Formula, Symmetry, System, Theory, Remark, Result
InGaAlSb3, "Cc, #9", -, DFT (PBEsol), -, shear modulus (Hill average) 26.61 GPa; Young's modulus (Hill average) 67.67 GPa; Poisson's ratio (Hill average) 0.271; Vickers hardness (empirical estimate) 4.019 GPa; longitudinal speed of sound in a polycrystal 4.033 km/s
Sr3CaO4, "Pm-3m, #221", hole carriers, r2SCAN + SOC, -, Seebeck coefficient at 900 K (doping 1e+18 per cm³) 903 μV/K; Seebeck coefficient at 900 K (doping 1e+19 per cm³) 705 μV/K; Seebeck coefficient at 900 K (doping 1e+20 per cm³) 507 μV/K; Seebeck coefficient at 900 K (doping 1e+21 per cm³) 313 μV/K
BeZnSn2As4, "I-4, #82", Zn monovacancy, r2SCAN with HSE06 band edges, further charges may be stable, transition level above valence band (+2/+1) 0.02 eV; transition level below conduction band (+2/+1) 1.13 eV; transition level above valence band (+1/0) 0.27 eV; transition level below conduction band (+1/0) 0.88 eV; transition level above valence band (0/-2) 0.29 eV; transition level below conduction band (0/-2) 0.86 eV
Mg3P2, Ia-3, "Zn on Mg's site, in the growth that favours it most", r2SCAN with HSE06 band edges, -, formation energy with Fermi level in mid gap 0.24 eV
Cu2InF8, "C2/m, #12", -, r2SCAN meta-GGA, "metallic, and in good metals electrons carry most of the heat", bulk over shear modulus 2.54; longitudinal sound speed 4.96 km/s; transverse sound speed 2.52 km/s; mean sound speed 2.82 km/s; Debye temperature 366 K; minimum lattice thermal conductivity 1.1 W/(m K)
Ca11Fe2N10, "Cm, #8", -, "r2SCAN, with HSE06's ε∞", -, "highest vibration at Γ, with the longitudinal shift 831 cm⁻¹"
Zr2CuAuGa2, "P3m1, #156", -, r2SCAN meta-GGA, -, resistivity times mean free path along worst axis 45.5 ×10⁻¹⁶ Ω m²
IrP3O9, "P-1, #2", -, r2SCAN meta-GGA, -, highest polar longitudinal frequency 1274 cm-1
Y3GaN, "Pm-3m, #221", -, AM05, -, density of states within about 0.4 eV of the Fermi level 0.372 states/eV per atom
Y3MgCu4, "R-3m, #166", -, r2SCAN meta-GGA, -, width of hyperbolic range 0.00 eV; mean interband ε2 from 800 to 2500 nm 38
Sc4Ni2PdAu, R-3m, -, r2SCAN meta-GGA, -, "electrons per atom (filled shells, Au 5d) 9.5; band centre from the Fermi level (filled shells, Au 5d) -5.61 eV"
Cu2SiSe3, "Cc, #9", "biaxial ε_∥ = -1.6%, (010) plane", DFT (PBEsol), -, "hole mass (harmonic mean over directions) 0.159 m_e; energy relative to the unstrained cell 4.416 meV/atom; mean in-plane stress, positive in tension -2.136 GPa"
Mg4Rh2Bi5, "P2/m, #10", -, r2SCAN meta-GGA, -, reflectance (450 nm) 59 %; reflectance (550 nm) 68 %; reflectance (633 nm) 71 %; reflectance (650 nm) 72 %
BeSiAsP, Cc, -, r2SCAN meta-GGA, -, bulk over shear modulus 1.31; longitudinal sound speed 7.44 km/s; transverse sound speed 4.58 km/s; mean sound speed 5.05 km/s; Debye temperature 577 K; minimum lattice thermal conductivity 1.4 W/(m K)
gadolinium scandate, "Pnma, #62", -, r2SCAN meta-GGA, -, bulk modulus 177 GPa
MgSO3, Pnma, -, r2SCAN meta-GGA, -, energy above hull 124 meV/atom; cohesive energy 4.61 eV/atom; density 2.72 g/cm³